First-principles data

Within r2SCAN, Fe4Ge2Tm (space group Pnnm) is found to have a states at the Fermi level of 0.44 per eV per atom. Within r2SCAN + spin-orbit coupling, CrIrRh2 (space group Ama2) is found to have an orbital moments (spins along c, Cr) of 0.034 μB.